With PET-OMat-S (machine-learned potential), we obtain for NiCu8Ga6 [R-3, #148] a cell volume (hexagonal axes) of 633.9 Å³, a number of atoms in the cell of 45 and a volume per atom of 14.09 Å³.
Calculations on Ba16Zr7RuO32 [P4/mmm] with r2SCAN0 yield a cell volume (Z = 1) of 925.1 Å³.